Computed values

| Formula | Symmetry | Functional | Remark | Unit cell volume (hexagonal axes, 18 atoms) [Å³] |
|---|---|---|---|---|
| TaTiCo3Cu | R3m | HSE06 | doubtful: the cells may be in different spin or electronic states, so their differences needn't come from the stated change | 222.4 |